When Sr2Pd6As3 (P-62m, No. 189) is calculated with r2SCAN, the EPC constant λ is 0.15, the share of the total EPC constant due to the three lowest-frequency phonon branches is 21 %, the superconducting transition temperature is 0.00 K, the superconducting Tc from anisotropic theory is 0.00 K, the phonon-enhanced Sommerfeld coefficient is 6.6 mJ/(K² mol of formula units) and the N_↑(E_F) + N_↓(E_F) is 0.22 per eV per atom.

We ran r²SCAN+U on NaCuNiF6 (P-31c) and found that its E_hull is 0.0 meV per atom and its calculated density is 3.91 g/cc.

When an YMn8Fe4(001) slab (Cm, No. 8) (2 Mn termination above 2 Mn and 2 Fe and, on the other side, Y termination above 2 Fe) is calculated with r2SCAN, the γ_avg is 1.87 J/m² and the mean direction-averaged surface stress (tensile positive) is 1.5 N/m.

When La2Pd3ZnAl4 (P-4m2, No. 115) is calculated with r2SCAN, the interband imaginary permittivity ε″ at 3 eV is 6.4 and the interband imaginary permittivity ε″ at 5 eV is 7.2.

When a pair of Se_Ti and Ti_Se antisite defects in TiSe3 (P21/m, No. 11) (charge: 0) is calculated with r²SCAN+rVV10 (remark: ends as another defect, in which an exchanged atom lies far from the site that it was given), the energy required to interchange two atoms on nearby lattice sites is 2.97 eV.

When LaCoSi (P4/nmm, No. 129) (double counting: fixed, kelvin: 600) is calculated with r²SCAN+DMFT at 600 K with a fixed double counting, paramagnetic, the DMFT spectral gap in the paramagnetic state is 0.0 eV.

We ran r2SCAN on Y2Co15Al2 (R-3m, No. 166) and found that its density of states at the Fermi energy is 0.67 per eV per atom.

When KCrS3 (Immm, No. 71) is calculated with r²SCAN+rVV10, the effective mass of holes in the a direction is 1.8 m_e, the hole eff. mass (b direction) is 16 m_e and the hole mass parallel to the c-axis is 18 m_e.